Y$_3$CoGaS$_7$ (space group P6$_3$) (spin polarisation off) was studied in GGA-PBEsol, where its E − E(FM start) equals 104.5 meV per Co atom.